First-principles data

compound, space group, method, remark, result
Ca6TiO8, Fm-3m, r²SCAN+U, -, net magnetic moment 0.00 μB/formula unit
tetragonal europium iridium germanide (EuIrGe3), "I4mm, #107", AM05, in its own antiferromagnetic order, magnetic moment 0.00 μB/formula unit
Y2MnNi4As3, P-4m2, DFT-r2SCAN, another spin order may be lower, total spin moment 3.90 μB/formula unit
Ruddlesden-Popper Ba2ZrS4, -, r²SCAN+rVV10, -, net moment 0.00 μB/formula unit
rhombohedral K2TiSi3O9, "R3, #146", DFT-r2SCAN, -, total spin moment 0.00 μB/formula unit
tetragonal Be5O4Te, "P-42_1m, #113", DFT-r2SCAN, -, net magnetic moment 0.00 μB per formula unit
orthorhombic rubidium uranium osmium oxide (RbUOsO6), "Imma, #74", DFT-r2SCAN, -, total spin moment per formula unit 0.00 μB
Ag2PdWS4, P-42m, DFT-HSE06, -, net magnetic moment per formula unit 0.00 μB